1. InCd in Pm3̄m: GGA-PBE cell volume (Z = 1) 51.87 Å³
2. Mn2FeCo5Ni12 in Pm: GGA-PBEsol cell volume 212.5 Å³, number of atoms in the cell 20